Computed values

Compound; Space group; Method; Result
Ca1 Ir2 Nb1 Ti1; I-4m2; r2SCAN; "reflectance at 450 nm 41 %; reflectance at 550 nm 42 %; reflectance at 633 nm 42 %; reflectance at 650 nm 43 %"
B4 Co4 Mg1 Sc1; P4/mmm; r2SCAN; "unscreened Drude plasma frequency ħω_p 3.57 eV; energy of the lowest plasmon mode 20.14 eV; solar energy absorption of an opaque layer 44 %; visible light transmission (VLT) through a 10 nm film 24 %; bandwidth of hyperbolic dispersion 0.00 eV; ⟨ε2^inter⟩ (800–2500 nm) 34"